Ba4Cu2O7 (space group P2_1/c)
functional: r2SCAN+U, quasi-harmonic to first order, at constant pressure, with the electrons' part, if any
C_p(300 K) from r2SCAN+U: 283 J/(mol K)

YMoO3 (space group Pnma)
functional: r2SCAN+U, quasi-harmonic to first order, at constant pressure, with the electrons' part, if any
C_p(300 K) from r2SCAN+U: 100.0 J/(mol K)

NiMnF6 (space group R-3)
functional: r2SCAN+U, quasi-harmonic to first order, at constant pressure, with the electrons' part, if any
C_p(300 K) from r2SCAN+U: 161.6 J/(mol K)

Cd3MnO4 (space group I4/mmm)
functional: r2SCAN+U, quasi-harmonic to first order, at constant pressure, with the electrons' part, if any
C_p(300 K) from r2SCAN+U: 181.6 J/(mol K)

KMnBr3 (space group Pnma)
functional: r2SCAN+U+rVV10, quasi-harmonic to first order, at constant pressure, with the electrons' part, if any
C_p(300 K) from r2SCAN+U: 126.0 J/(mol K)

MnTiO3-I
functional: r2SCAN+U, quasi-harmonic to first order, at constant pressure, with the electrons' part, if any
C_p(300 K) from r2SCAN+U: 97.5 J/(mol K)
expt.: heat capacity 23.93 cal/(mol K) (MnTiO3 I, ilmenite, 298.15 K)

Ba2NiUO6 (space group Fm-3m)
functional: r2SCAN+U, quasi-harmonic to first order, at constant pressure, with the electrons' part, if any
C_p(300 K) from r2SCAN+U: 215 J/(mol K)

NiVF6 (space group R-3)
functional: r2SCAN+U, quasi-harmonic to first order, at constant pressure, with the electrons' part, if any
C_p(300 K) from r2SCAN+U: 164.8 J/(mol K)

FeOF (space group P4_2/m)
functional: r2SCAN+U, quasi-harmonic to first order, at constant pressure, with the electrons' part, if any
C_p(300 K) from r2SCAN+U: 60.0 J/(mol K)

MgV2O5 (space group Cmcm)
functional: r2SCAN+U, quasi-harmonic to first order, at constant pressure, with the electrons' part, if any
C_p(300 K) from r2SCAN+U: 144.8 J/(mol K)

AlTiBO5 (space group P2_1/c)
functional: r2SCAN+U, quasi-harmonic to first order, at constant pressure, with the electrons' part, if any
C_p(300 K) from r2SCAN+U: 123.2 J/(mol K)

Ca2MnTiO6 (space group P2_1/c)
functional: r2SCAN+U, quasi-harmonic to first order, at constant pressure, with the electrons' part, if any
C_p(300 K) from r2SCAN+U: 195 J/(mol K)